| Crystal | Symmetry | System | Theory | Magnetic moment per atom [μB per atom] |
|---|---|---|---|---|
| orthorhombic UAu₂ | #65 | (001) in-plane biaxial strain of +3%, no out-of-plane cell relaxation | DFT-PBEsol | 0.00 |